Calculated properties

When Mg3ZnO4 (Amm2) is calculated with PBE, the unit-cell volume is 204.2 Å³ and the number of atoms in the cell is 16.
When FeRhCu2 (P4/mmm) is calculated with PET-OMat-S (machine-learned potential), the unit-cell volume (Z = 1) is 50.52 Å³.